Calculations on orthorhombic GaNi4Ca (#65) with r²SCAN yield a zz component of the Ca electric-field-gradient tensor in its principal axis system of 3.07 ×10²¹ V/m², an EFG asymmetry (Ca) of 0.50, a magnitude of the Ca quadrupole coupling constant of 3.03 MHz, a highest zero-field quadrupole resonance frequency of the Ca nuclei of 0.631 MHz, a zz component of the Ga electric-field-gradient tensor in its principal axis system of 8.43 ×10²¹ V/m² and an EFG asymmetry (Ga) of 0.74.
With r2SCAN+rVV10, we obtain for monoclinic ZnN2H4Te (#4) a zz component of the Zn electric-field-gradient tensor in its principal axis system of -1.27 ×10²¹ V/m², an EFG asymmetry (Zn) of 0.30, a magnitude of the Zn quadrupole coupling constant of 3.76 MHz, a highest zero-field quadrupole resonance frequency of the Zn nuclei of 1.11 MHz, a zz component of the Te electric-field-gradient tensor in its principal axis system of -13.1 ×10²¹ V/m² and an EFG asymmetry (Te) of 0.13.
Calculations on CsHgRhCl6 (P312) with r2SCAN+rVV10 yield a zz component of the Cs electric-field-gradient tensor in its principal axis system of -7.65 ×10²¹ V/m², an EFG asymmetry (Cs) of 0.00, a magnitude of the Cs quadrupole coupling constant of 0.634 MHz, a highest zero-field quadrupole resonance frequency of the Cs nuclei of 0.136 MHz, a zz component of the Rh electric-field-gradient tensor in its principal axis system of 0.46 ×10²¹ V/m² and an EFG asymmetry (Rh) of 0.00.
Calculations on triclinic SrC2O4·H2O (#2) with r²SCAN yield a zz component of the Sr electric-field-gradient tensor in its principal axis system of 4.65 ×10²¹ V/m², an EFG asymmetry (Sr) of 0.41, a magnitude of the Sr quadrupole coupling constant of 34.3 MHz and a highest zero-field quadrupole resonance frequency of the Sr nuclei of 5.64 MHz.
With r²SCAN, we obtain for tetragonal MnLiP (#129) a zz component of the Li electric-field-gradient tensor in its principal axis system of -0.08 ×10²¹ V/m², an EFG asymmetry (Li) of 0.00, a magnitude of the Li quadrupole coupling constant of 0.078 MHz, a highest zero-field quadrupole resonance frequency of the Li nuclei of 0.039 MHz, a zz component of the Mn electric-field-gradient tensor in its principal axis system of 2.53 ×10²¹ V/m² and an EFG asymmetry (Mn) of 0.00.
With r2SCAN+U, we obtain for CsFe(SO4)2 (P-3) a zz component of the Cs electric-field-gradient tensor in its principal axis system of 5.02 ×10²¹ V/m², an EFG asymmetry (Cs) of 0.00, a magnitude of the Cs quadrupole coupling constant of 0.417 MHz, a highest zero-field quadrupole resonance frequency of the Cs nuclei of 0.089 MHz, a zz component of the Fe electric-field-gradient tensor in its principal axis system of 0.068 ×10²¹ V/m² and an EFG asymmetry (Fe) of 0.74.
With r2SCAN+rVV10, we obtain for hexagonal ScRb6S4 (#186) a zz component of the Sc electric-field-gradient tensor in its principal axis system of -0.12 ×10²¹ V/m², an EFG asymmetry (Sc) of 0.00, a magnitude of the Sc quadrupole coupling constant of 0.644 MHz and a highest zero-field quadrupole resonance frequency of the Sc nuclei of 0.138 MHz.
Calculations on MnP-type IrSi (#62) with r²SCAN yield a zz component of the Si electric-field-gradient tensor in its principal axis system of -3.33 ×10²¹ V/m².
Calculations on rhombohedral ZnC2S2O6F6 (#148) with r2SCAN+rVV10 yield a zz component of the Zn electric-field-gradient tensor in its principal axis system of -0.95 ×10²¹ V/m², an EFG asymmetry (Zn) of 0.00, a magnitude of the Zn quadrupole coupling constant of 2.81 MHz, a highest zero-field quadrupole resonance frequency of the Zn nuclei of 0.843 MHz, a zz component of the C electric-field-gradient tensor in its principal axis system of -3.07 ×10²¹ V/m² and an EFG asymmetry (C) of 0.00.
Calculations on tetragonal NiZrGe2 (#129) with r²SCAN yield a zz component of the Zr electric-field-gradient tensor in its principal axis system of -1.69 ×10²¹ V/m², an EFG asymmetry (Zr) of 0.00, a magnitude of the Zr quadrupole coupling constant of 7.19 MHz, a highest zero-field quadrupole resonance frequency of the Zr nuclei of 2.16 MHz, a zz component of the Ni electric-field-gradient tensor in its principal axis system of -1.24 ×10²¹ V/m² and an EFG asymmetry (Ni) of 0.00.
With r²SCAN, we obtain for trigonal Al2Au2AgY (#164) a zz component of the Y electric-field-gradient tensor in its principal axis system of -1.83 ×10²¹ V/m², an EFG asymmetry (Y) of 0.00, an EFG asymmetry (Ag) of 0.00, a zz component of the Al electric-field-gradient tensor in its principal axis system of 2.14 ×10²¹ V/m² and an EFG asymmetry (Al) of 0.00.
With r²SCAN, we obtain for orthorhombic Ga2BaO4 (#40) a zz component of the Ba electric-field-gradient tensor in its principal axis system of 13.8 ×10²¹ V/m², an EFG asymmetry (Ba) of 0.13, a magnitude of the Ba quadrupole coupling constant of 78.9 MHz, a highest zero-field quadrupole resonance frequency of the Ba nuclei of 39.6 MHz, a zz component of the Ga electric-field-gradient tensor in its principal axis system of 1.98 ×10²¹ V/m² and an EFG asymmetry (Ga) of 0.42.
Calculations on monoclinic RuCuCsF6 (#15) with r²SCAN yield a zz component of the Cs electric-field-gradient tensor in its principal axis system of -4.53 ×10²¹ V/m², an EFG asymmetry (Cs) of 0.44, a magnitude of the Cs quadrupole coupling constant of 0.376 MHz, a highest zero-field quadrupole resonance frequency of the Cs nuclei of 0.079 MHz, a zz component of the Cu electric-field-gradient tensor in its principal axis system of 19.6 ×10²¹ V/m² and an EFG asymmetry (Cu) of 0.86.
Calculations on hexagonal CrBaS3 (#194) with r²SCAN yield a zz component of the Ba electric-field-gradient tensor in its principal axis system of 7.69 ×10²¹ V/m², an EFG asymmetry (Ba) of 0.28, a magnitude of the Ba quadrupole coupling constant of 43.9 MHz, a highest zero-field quadrupole resonance frequency of the Ba nuclei of 22.2 MHz, a zz component of the Cr electric-field-gradient tensor in its principal axis system of 2.46 ×10²¹ V/m² and an EFG asymmetry (Cr) of 0.75.
Calculations on trigonal PtRb2C2 (#164) with r²SCAN yield a zz component of the Rb electric-field-gradient tensor in its principal axis system of 6.28 ×10²¹ V/m², an EFG asymmetry (Rb) of 0.00, a magnitude of the Rb quadrupole coupling constant of 20.3 MHz, a highest zero-field quadrupole resonance frequency of the Rb nuclei of 10.1 MHz, a zz component of the C electric-field-gradient tensor in its principal axis system of -4.59 ×10²¹ V/m² and an EFG asymmetry (C) of 0.00.
With r²SCAN, we obtain for Mg3Rh2Au (Cmmm) a zz component of the Rh electric-field-gradient tensor in its principal axis system of 0.64 ×10²¹ V/m² and an EFG asymmetry (Rh) of 0.56.
Calculations on orthorhombic Pt6Sc5Y (#65) with r²SCAN yield a zz component of the Y electric-field-gradient tensor in its principal axis system of -0.29 ×10²¹ V/m² and an EFG asymmetry (Y) of 0.85.
With r2SCAN+U, we obtain for triclinic Co(VO)2(PO4)2·4H2O (#2) a zz component of the Co electric-field-gradient tensor in its principal axis system of -14.5 ×10²¹ V/m², an EFG asymmetry (Co) of 0.21, a magnitude of the Co quadrupole coupling constant of 147 MHz, a highest zero-field quadrupole resonance frequency of the Co nuclei of 31.4 MHz, a zz component of the V electric-field-gradient tensor in its principal axis system of 10.7 ×10²¹ V/m² and an EFG asymmetry (V) of 0.00.
With r²SCAN, we obtain for monoclinic Zn2Mg3La2 (#12) a zz component of the La electric-field-gradient tensor in its principal axis system of -6.44 ×10²¹ V/m², an EFG asymmetry (La) of 0.64, a magnitude of the La quadrupole coupling constant of 32.1 MHz, a highest zero-field quadrupole resonance frequency of the La nuclei of 6.58 MHz, a zz component of the Zn electric-field-gradient tensor in its principal axis system of 4.18 ×10²¹ V/m² and an EFG asymmetry (Zn) of 0.21.
With r²SCAN, we obtain for Ti4RhIr (C2/m) a zz component of the Rh electric-field-gradient tensor in its principal axis system of -1.30 ×10²¹ V/m².
Calculations on Zr8Co2Zn (C2/m) with r²SCAN yield a zz component of the Co electric-field-gradient tensor in its principal axis system of 3.22 ×10²¹ V/m², an EFG asymmetry (Co) of 0.61, a magnitude of the Co quadrupole coupling constant of 32.7 MHz, a highest zero-field quadrupole resonance frequency of the Co nuclei of 6.74 MHz, a zz component of the Zn electric-field-gradient tensor in its principal axis system of -1.40 ×10²¹ V/m² and an EFG asymmetry (Zn) of 0.25.
Calculations on tetragonal RhNi4Ca2Ge3 (#115) with r²SCAN yield a zz component of the Ca electric-field-gradient tensor in its principal axis system of -0.68 ×10²¹ V/m², an EFG asymmetry (Ca) of 0.27, a magnitude of the Ca quadrupole coupling constant of 0.668 MHz, a highest zero-field quadrupole resonance frequency of the Ca nuclei of 0.142 MHz, a zz component of the Rh electric-field-gradient tensor in its principal axis system of -0.40 ×10²¹ V/m² and an EFG asymmetry (Rh) of 0.00.
With r2SCAN+rVV10, we obtain for tetragonal BiMnCs (#129) a zz component of the Cs electric-field-gradient tensor in its principal axis system of -0.24 ×10²¹ V/m², an EFG asymmetry (Cs) of 0.00, a magnitude of the Cs quadrupole coupling constant of 0.020 MHz, a highest zero-field quadrupole resonance frequency of the Cs nuclei of 0.004 MHz, a zz component of the Mn electric-field-gradient tensor in its principal axis system of 1.53 ×10²¹ V/m² and an EFG asymmetry (Mn) of 0.00.
With r²SCAN, we obtain for monoclinic Pb2Mg2NaK3 (#6) a zz component of the Na electric-field-gradient tensor in its principal axis system of 0.62 ×10²¹ V/m², an EFG asymmetry (Na) of 0.97, a magnitude of the Na quadrupole coupling constant of 1.56 MHz, a highest zero-field quadrupole resonance frequency of the Na nuclei of 0.894 MHz, a zz component of the Mg electric-field-gradient tensor in its principal axis system of -3.66 ×10²¹ V/m² and an EFG asymmetry (Mg) of 0.04.
With r2SCAN+rVV10, we obtain for orthorhombic VBa3BS7 (#62) a zz component of the V electric-field-gradient tensor in its principal axis system of -1.67 ×10²¹ V/m², an EFG asymmetry (V) of 0.14, a magnitude of the V quadrupole coupling constant of 2.11 MHz, a highest zero-field quadrupole resonance frequency of the V nuclei of 0.450 MHz, a zz component of the B electric-field-gradient tensor in its principal axis system of 2.49 ×10²¹ V/m² and an EFG asymmetry (B) of 0.15.
Calculations on tetragonal Bi2InPd5 (#139) with r²SCAN yield a zz component of the In electric-field-gradient tensor in its principal axis system of 7.43 ×10²¹ V/m², an EFG asymmetry (In) of 0.00, a magnitude of the In quadrupole coupling constant of 139 MHz, a highest zero-field quadrupole resonance frequency of the In nuclei of 23.1 MHz, a zz component of the Bi electric-field-gradient tensor in its principal axis system of -11.3 ×10²¹ V/m² and an EFG asymmetry (Bi) of 0.00.
Calculations on orthorhombic Ba3GeCl2 (#71) with r2SCAN+rVV10 yield a zz component of the Ge electric-field-gradient tensor in its principal axis system of -3.63 ×10²¹ V/m², an EFG asymmetry (Ge) of 0.64, a magnitude of the Ge quadrupole coupling constant of 17.2 MHz, a highest zero-field quadrupole resonance frequency of the Ge nuclei of 2.77 MHz, a zz component of the Cl electric-field-gradient tensor in its principal axis system of 0.92 ×10²¹ V/m² and an EFG asymmetry (Cl) of 0.52.
Calculations on Ru2GaGe (P4/mmm) with r²SCAN yield a zz component of the Ru electric-field-gradient tensor in its principal axis system of -1.96 ×10²¹ V/m², an EFG asymmetry (Ru) of 0.65, a magnitude of the Ru quadrupole coupling constant of 21.8 MHz, a highest zero-field quadrupole resonance frequency of the Ru nuclei of 6.12 MHz, a zz component of the Ga electric-field-gradient tensor in its principal axis system of -1.74 ×10²¹ V/m² and an EFG asymmetry (Ga) of 0.00.
With r2SCAN+rVV10, we obtain for tetragonal Ba2GeSb4S10 (#135) a zz component of the Ba electric-field-gradient tensor in its principal axis system of -2.76 ×10²¹ V/m², an EFG asymmetry (Ba) of 0.43, a magnitude of the Ba quadrupole coupling constant of 15.7 MHz, a highest zero-field quadrupole resonance frequency of the Ba nuclei of 8.10 MHz, a zz component of the Ge electric-field-gradient tensor in its principal axis system of -1.75 ×10²¹ V/m² and an EFG asymmetry (Ge) of 0.00.
Calculations on triclinic KSb2PO12S2 (#2) with r²SCAN yield a zz component of the K electric-field-gradient tensor in its principal axis system of 1.00 ×10²¹ V/m², an EFG asymmetry (K) of 0.19, a magnitude of the K quadrupole coupling constant of 1.46 MHz, a highest zero-field quadrupole resonance frequency of the K nuclei of 0.733 MHz, a zz component of the P electric-field-gradient tensor in its principal axis system of -0.26 ×10²¹ V/m² and an EFG asymmetry (P) of 0.35.
Calculations on Ti4ZnGaN2 (P-6m2) with r²SCAN yield a zz component of the Zn electric-field-gradient tensor in its principal axis system of -9.53 ×10²¹ V/m², an EFG asymmetry (Zn) of 0.00, a magnitude of the Zn quadrupole coupling constant of 28.1 MHz, a highest zero-field quadrupole resonance frequency of the Zn nuclei of 8.44 MHz, a zz component of the Ga electric-field-gradient tensor in its principal axis system of -14.9 ×10²¹ V/m² and an EFG asymmetry (Ga) of 0.00.
With r²SCAN, we obtain for monoclinic BaGeV2O8 (#12) a zz component of the Ba electric-field-gradient tensor in its principal axis system of -15.8 ×10²¹ V/m², an EFG asymmetry (Ba) of 0.10, a magnitude of the Ba quadrupole coupling constant of 90.1 MHz, a highest zero-field quadrupole resonance frequency of the Ba nuclei of 45.1 MHz, a zz component of the Ge electric-field-gradient tensor in its principal axis system of -0.59 ×10²¹ V/m² and an EFG asymmetry (Ge) of 0.07.